## Mg₃HfNi₈Ga₄ (Pm3̄m)
r2SCAN results
α_V/3 at 300 K (r2SCAN, full QHA): 16.1 ×10⁻⁶ K⁻¹
r²SCAN fraction of the positive part of CTE(300 K) compensated by modes with γ_i < 0: 0.00 %

## rhombohedral Lu₆MoO₁₂
r2SCAN results
α_V/3 at 300 K (r2SCAN, full QHA): 8.9 ×10⁻⁶ K⁻¹
r²SCAN fraction of the positive part of CTE(300 K) compensated by modes with γ_i < 0: 0.00 %